crystal; symmetry; system; method; remark; result
Hf3InB; Pm-3m, cubic; -; HSE06; -; lowest zone-centre optic mode frequency (negative when imaginary) 118.8 cm^-1
Cs5AgBi2; R-3m, rhombohedral; -; r2SCAN+rVV10; -; "electric field gradient (EFG) Vzz at silver nuclei -19.3 ×10²¹ V/m²; electric field gradient asymmetry η at the silver nucleus 0.00; electric field gradient (EFG) Vzz at bismuth nuclei 20.6 ×10²¹ V/m²; electric field gradient asymmetry η at the bismuth nucleus 0.00; Bi quadrupolar coupling constant CQ (absolute value) 210 MHz; maximum bismuth nuclear quadrupole resonance (NQR) frequency 35.0 MHz"
Ge3Si6C; Cm, monoclinic; under uniaxial strain of -1.5% in the [001] direction; MACE-MPA-0 (machine-learned potential); -; "elastic strain energy 1.929 meV atom⁻¹; uniaxial stress σ (positive in tension) -2.192 GPa"
Sc3Ta2NbC6; C2/m, monoclinic; -; r2SCAN; -; "scandium 3d density of states at the Fermi energy per eV per scandium atom 0.083; tantalum 5d density of states at the Fermi energy per eV per tantalum atom 0.10; niobium 4d density of states at the Fermi energy per eV per niobium atom 0.13; carbon 2p density of states at the Fermi energy per eV per carbon atom 0.15"
FeCo2Ga4; I4/mmm, tetragonal; -; r2SCAN; -; imaginary relative permittivity (2nk) at 633 nm 16
MgSbF6; R-3, rhombohedral; -; r2SCAN and HSE06; -; "electronic dielectric constant 2.46; lattice contribution to the static dielectric constant 3.76; optical index n 1.57; birefringence Δn 0.025; electronic zero-frequency reflectivity R(0) 0.049; αe 8.68 Å³ per formula unit"
Zr6CrSb2; P-62m; -0.5% uniaxial strain along [1-100]; LDA; -; D(E) averaged from about 0.2 eV below to about 0.2 eV above EF 0.929 states/eV per atom
Ni7Ga3; C2/m, monoclinic; -; r2SCAN; -; "density ρ 9.16 g cm⁻³; formation energy ΔEcp relative to the most competing phases 12 meV atom⁻¹; cohesive energy (E_coh) 4.41 eV/atom; DOS at EF 0.49 per eV per atom"
CsV2P5O16; Pc, monoclinic; -; HSE06; -; calculated bandgap energy 3.30 eV
SrCaSn2O6; Pmn21; -; r2SCAN shifted to the HSE06 gap; -; "static refractive index n(0) 1.92; electronic dielectric constant 3.70; optical constant n at 589 nm 1.96; long-wavelength refractive-index anisotropy 0.010; optical birefringence at 589 nm 0.010; Abbe value 34"
kiddcreekite (Cu6SnWS8); -; Cu-site vacancy (V_{Cu}), in the growth environment that most promotes this defect; r2SCAN with HSE06 band edges; further charges may be stable; formation energy (EF = Eg/2) 0.44 eV
K3Pu3SbSe8; R-3m; -; r2SCAN+rVV10; -; "modulus of the Pu atomic spin moment with SO coupling 4.43 μB; total spin magnetization with SOC 13.56 μB per formula unit"
BiNiO3; R-3; -; r2SCAN+U; -; "bismuth 6s density of states at the Fermi energy per eV per bismuth atom 0.27; bismuth 6p density of states at the Fermi energy per eV per bismuth atom 0.005; nickel 3d density of states at the Fermi energy per eV per nickel atom 0.14; oxygen 2p density of states at the Fermi energy per eV per oxygen atom 0.29"
EuBe3O4; P-62c, hexagonal; -; r2SCAN; -; "average Bader volume of Eu 18.7 Å3; average Bader volume of Be 1.4 Å3; average Bader volume of O 14.4 Å3"
Gd3Co4Sn13; Pm-3n, cubic; -; HSE06; -; calculated bandgap energy 0.00 eV
Mn2TaSe6; C2/m; -; r2SCAN+rVV10; -; "NN Mn–Se separation 2.48 Å; NN Ta–Se separation 2.55 Å"